Calculated properties

barium bismuth nitride (Ba3BiN) (P63/mmc, hexagonal) was studied in DFT-r2SCAN, where its magnetic moment per formula unit equals 0.00 μB. Within DFT-r2SCAN, DyPdGa (Pnma) (remark: 4f moments left out) is found to have a net moment per formula unit of 0.00 μB.